ZrIr3Ge2Si2 (Pm) by MACE-MPA-0 (machine-learned potential) => shear modulus (Hill average) 42.62 GPa, Young's modulus (Hill average) 115.7 GPa, Poisson's ratio (Hill average) 0.357, longitudinal speed of sound in a polycrystal 4.243 km/s, transverse speed of sound in a polycrystal 2.000 km/s, elastic Debye temperature 260.9 K
Ti4N3 (I4/mmm) by GFN1-xTB (tight binding) => shear modulus (Hill average) 71.16 GPa, Young's modulus (Hill average) 192.0 GPa, elastic constant C11 294.1 GPa, elastic constant C12 174.6 GPa, elastic constant C13 182.3 GPa, elastic constant C33 251.6 GPa